Computed values

chalcopyrite silver thiogallate (space group I4̄2d) by DFT-HSE06 → formation energy -0.6 eV/atom; vs measured: formation enthalpy = -302.8 kJ/mol (298 K, EMF)
monoclinic HgGaBSe₄ (space group Pc) by r2SCAN+rVV10 → formation energy -0.4 eV/atom
magnesite (magnesium carbonate) by MACE-MPA-0+D3(BJ) (machine-learned potential) → formation energy -2.3 eV/atom; vs measured: formation enthalpy = -1095.8 kJ/mol (298 K)
orthorhombic Li₂TiVO₄ (space group Imma) by r2SCAN+U → formation energy -2.7 eV/atom
β-PdCu, -1.5% biaxial strain in the (110) plane by PET-OMAD-S (machine-learned potential) → energy relative to the unstrained cell 5.814 meV/atom, mean in-plane stress, positive in tension -4.982 GPa
MnReS4 (space group P-1), sheet, 2 layers by PBE+D3(BJ) (remark: doubtful) → cleavage energy 0.5 J/m2
fcc iridium (space group Fm3̄m), +1.5% biaxial strain in the (001) plane by optB88-vdW → resistivity times mean free path, ρλ (in the basal plane) 3.656 10⁻¹⁶ Ω m², resistivity times mean free path, ρλ (along c) 3.910 10⁻¹⁶ Ω m², energy relative to the unstrained cell 10.94 meV/atom, mean in-plane stress, positive in tension 7.658 GPa
orthorhombic RbGeF₃ (space group Amm2) by DFT-r2SCAN → density 3.78 g/cm³, energy above competing phases 148 meV/atom, cohesive energy 4.01 eV/atom